DFT results

CsGaSe3 in Cc by PET-OMAD-S (machine-learned potential) => cell volume V 647.1 Å³, number of formula units Z 4
trigonal GeSc4STe6 in P-3m1, #164 by rVV10 => cell volume V 343.1 Å³, number of formula units Z 1, volume per atom 28.59 Å³
LiBiI4 in Imma by GGA-PBEsol => volume of the unit cell 881.5 Å³, number of formula units Z 4
trigonal MoSi3C4 in P3m1, #156 by GGA-PBEsol => unit cell volume (Z = 1) 87.21 Å³
gray As in R-3m, #166 by GGA-PBE => unit cell volume (hexagonal axes, 6 atoms) 135.5 Å³
EuAu3Ga in I4mm by GGA-PBEsol => volume of the unit cell 205.2 Å³, number of formula units Z 2
monoclinic NiCu2Cl6 in C2/m, #12 by r2SCAN+U => conventional cell volume 389.2 Å³, number of atoms in the cell 18
rhombohedral Zr2CP in R-3m, #166 by r²SCAN => cell volume (hexagonal axes, Z = 3) 188.4 Å³
sillimanite (Al2SiO5) in Pnma, #62 by rigid-ion Morse (force field) => unit cell volume (32 atoms) 321.0 Å³, volume per atom 10.03 Å³
trigonal KCsSSe in P3m1, #156 by GGA-PBEsol => cell volume 145.2 Å³, number of formula units Z 1, volume per atom 36.29 Å³
rhombohedral BiSbSeTe2 in R3m, #160 by PET-MAD-S 1.6+D3(BJ) (machine-learned potential) => unit-cell volume (hexagonal axes) 475.0 Å³, number of formula units Z 3, volume per atom 31.66 Å³
orthorhombic CaSiOSe2 in P212121, #19 by r2SCANh => unit cell volume 441.9 Å³, number of atoms in the cell 20
HgCd2STe2 in Cm by r²SCAN => volume of the conventional unit cell (12 atoms) 381.7 Å³
tetragonal PtScSr in P4/nmm, #129 by r2SCAN+rVV10 => volume of the conventional unit cell 159.8 Å³, number of atoms in the cell 6
Tl2Cd2(SO4)3 in P213 by HSE06+D3 (remark: D3 may have made this false) => unit-cell volume (Z = 4) 1159 Å³
orthorhombic FeB in Cmcm, #63 by r2SCAN+rVV10 => cell volume V 64.04 Å³, number of atoms in the cell 8, volume per atom 8.004 Å³
monoclinic MgGeP2O8 in C2/m, #12 by SCAN+rVV10 => volume of the unit cell 245.6 Å³, number of formula units Z 2
rhombohedral PbHgSeTe in R3m, #160 by LDA => unit cell volume (hexagonal axes, 12 atoms) 414.5 Å³
trigonal Ta2Mn2Mg2O9 in P-3c1, #165 by r²SCAN => unit-cell volume 335.4 Å³, number of formula units Z 2
orthorhombic MnSc3O6 in Cmc21, #36 by PBE+U => volume of the conventional unit cell (40 atoms) 454.0 Å³
monoclinic AlGaLi2O4 in C2/m, #12 by GGA-PBEsol => unit cell volume 135.4 Å³, number of formula units Z 2, volume per atom 8.461 Å³
hexagonal GaScO3 in P63cm, #185 by r²SCAN => unit cell volume 326.0 Å³, number of atoms in the cell 30
Zn2SSe in R3m by PBE+D3(BJ) => volume of the conventional unit cell (hexagonal axes) 253.0 Å³, number of formula units Z 3, volume per atom 21.08 Å³
monoclinic VTa2TiC2 in Pm, #6 by PET-OMAD-S (machine-learned potential) => cell volume V (6 atoms) 75.70 Å³
Ba3PbO4 in Amm2 by SCAN => conventional cell volume (16 atoms) 327.6 Å³, volume per atom 20.47 Å³
Ga5PAsSb3 in R3m by HSE => volume of the conventional unit cell (hexagonal axes) 779.0 Å³, number of formula units Z 3
orthorhombic PtTiSi in Pnma, #62 by PET-OMat-S (machine-learned potential) => unit cell volume (12 atoms) 179.5 Å³
ErNiO2 in R-3m by SevenNet-0 (machine-learned potential) (remark: not the ground state; doubtful: it relaxed to a cell whose proportions differ from the given one's by over 8%) => cell volume V (hexagonal axes, Z = 3) 178.4 Å³, volume per atom 14.86 Å³
Pb2SnF8 in C2/m by r²SCAN => conventional cell volume (Z = 2) 366.7 Å³
cubic Co3Mn in Pm-3m, #221 by r²SCAN => unit cell volume (Z = 1) 46.84 Å³, volume per atom 11.71 Å³
orthorhombic WMo2Mn6 in Fmmm, #69 by GGA-PBEsol => volume of the unit cell 446.8 Å³, number of formula units Z 4
K2FeBr4 in P-1 by r2SCAN+U+rVV10 => volume of the unit cell 455.6 Å³, number of atoms in the cell 14, volume per atom 32.54 Å³